Simulation summary

cinnabar-type mercury(II) selenide, +3.6% shear strain between [11-20] and [1-100] by DFT (LDA) → absorption edge at α = 10 μm⁻¹ 1.886 eV, 589 nm reflectivity 46.62 %, index of refraction n for 589 nm light 4.925, extinction coefficient k at 589 nm 1.343, index of refraction n for 193 nm light 1.147, extinction coefficient k at 193 nm 1.615 [experiment: unstrained HgSe (F-43m): refractive index 3.46 (at 589 nm)]